Computed values

formula & space group & functional & remark & result \\
\hline
α-manganese dioxide & - & r²SCAN+U & - & ΔE to next VB (same spin) 0.28 eV \\
Al4CuNi3 & No. 123 & r²SCAN & metallic, and in good metals electrons carry most of the heat & bulk-to-shear modulus ratio 2.09; longitudinal elastic wave velocity (v_l) 6.73 km s⁻¹; transverse speed of sound 3.63 km s⁻¹; mean acoustic wave velocity 4.06 km s⁻¹; Debye temperature θ_D 527 K; minimum lattice thermal conductivity κ_min 1.5 W/(m·K) \\
Nb2O8SrTh & No. 82 & r²SCAN & - & electronic band gap at the r2SCAN level without SOC 4.54 eV \\
Ta4W5 & No. 12 & SOGGA11 & - & density of electronic states g(E) within roughly 0.2 eV on either side of the Fermi level 0.577 states/eV per atom \\
PSn2Te & No. 166 & r²SCAN+rVV10 & - & bandwidth of hyperbolic dispersion 0.02 eV; mean imaginary part of the interband dielectric function from 800 to 2500 nm 16 \\
CoO6SeSr & No. 5 & r²SCAN+U & - & 11 component of the elastic stiffness tensor in Voigt notation 270 GPa; 12 component of the elastic stiffness tensor in Voigt notation 102 GPa; 13 component of the elastic stiffness tensor in Voigt notation 62.6 GPa; 22 component of the elastic stiffness tensor in Voigt notation 259 GPa; 23 component of the elastic stiffness tensor in Voigt notation 60.9 GPa; 33 component of the elastic stiffness tensor in Voigt notation 152 GPa \\
CaPd2Zn2 & I4/mmm & r²SCAN & - & Ca-site V_zz -1.63 ×10²¹ V/m²; Ca-site field-gradient asymmetry parameter 0.00; magnitude of e²qQ/h at the Ca site 1.61 MHz; highest nuclear quadrupole resonance frequency of calcium 0.345 MHz; Pd-site V_zz 6.32 ×10²¹ V/m²; Pd-site field-gradient asymmetry parameter 0.00 \\
BaCuS2 & No. 129 & r²SCAN & - & absorption cross section per particle volume (C_abs/V) for a small sphere immersed in water, 400 to 700 nm 8.5 μm²/μm³; absorption cross section per particle volume (C_abs/V) for a small sphere immersed in water, 700 to 1350 nm 20 μm²/μm³ \\